Crystal; Space group; Method; Remark; Result
monoclinic WZrHf2C4; C2/m; SevenNet-l3i5 (machine-learned potential); -; "unit cell volume 194.6 Å³; number of atoms in the cell 16"
NaYS2; R-3m; GGA-PBEsol; -; "unit cell volume (hexagonal axes) 265.0 Å³; number of formula units Z 3; volume per atom 22.08 Å³"
monoclinic Fe6Mn; C2/m; GGA-PBE; doubtful; "unit cell volume 152.3 Å³; number of formula units Z 2"
trigonal Nb5TaS6; P-31m; DFT-LDA; -; unit cell volume (12 atoms) 177.1 Å³